DFT results

When the interface of GaP0.25As0.75 with GaP0.6875As0.3125, pseudomorphic on GaAs(001) is calculated with HSE06 + spin-orbit coupling, the electron barrier from the first layer into the second is 0.0401 eV, the hole barrier from the first layer into the second is 0.110 eV, the computed first layer's gap is 1.51 eV and the computed second layer's gap is 1.66 eV.

When monoclinic TlVPS5 (C2/m) is calculated with r²SCAN + spin-orbit coupling, the magnetic anisotropy constant is 0.051 MJ/m³, the magnetic anisotropy energy is 0.063 meV per magnetic atom and the spin magnetisation is 0.06 T.

When Cu2Al (Cmcm) is calculated with r2SCAN, the density is 6.95 g/cm³, the energy above competing phases is 6 meV/atom, the cohesive energy is 4.02 eV/atom and the states at Fermi level is 0.28 per eV per atom.

When tetragonal Sr2Ag4In3Al (P-4m2) is calculated with r2SCAN, the resistivity times mean free path along worst axis is 20.0 ×10⁻¹⁶ Ω m².